Calculations on Al2Ge2O7 (C2/c) with derived from HSE06, and from the study of self-trapping (r2SCAN, with the carrier's self-interaction removed), with any spin-orbit correction yield a theoretical electron polaron level relative to the valence band maximum, with any spin-orbit correction to Eg of 3.37 eV.